Formula, Symmetry, Method, Result
Ba2Au3InGa4, P-4m2, r2SCAN meta-GGA, cell volume (10 atoms) 233.7 Å³
TiO(C2O4), Imm2, r2SCAN+rVV10, cell volume (16 atoms) 201.8 Å³; volume per atom 12.61 Å³
W3Ni, Pm-3m, EAM (force field), cell volume (Z = 1) 63.40 Å³; volume per atom 15.85 Å³
TlFe(BO3)2, R-3, r2SCAN+U, "cell volume (hexagonal axes, Z = 3) 306.3 Å³"